Simulation summary

Calculations on NaBaSb [F-43m] with r²SCAN yield a net moment of 0.00 μB/formula unit.